crystal	symmetry	functional	cell volume V [Å³]	number of atoms in the cell
NbAs2	C2/m	PBEsol	212.6	12